DFT results

Task: estimate the r2SCAN+rVV10 with HSE06 band edges result for GeI2 on PtSTe (remark: this method failed a lab check: barrier for holes).
Answer: valence band offset Ev(PtSTe) − Ev(GeI2) 1.28 eV

Q: What does r2SCAN give for MgNbRu2 (space group P4/mmm)?
A: The imaginary part of the dielectric constant due to interband transitions at 0.5 eV is 30, the imaginary part of the dielectric constant due to interband transitions at 0.75 eV is 20, the imaginary part of the dielectric constant due to interband transitions at 1 eV is 14, the imaginary part of the dielectric constant due to interband transitions at 1.25 eV is 13, the imaginary part of the dielectric constant due to interband transitions at 1.5 eV is 15 and the imaginary part of the dielectric constant due to interband transitions at 2 eV is 28.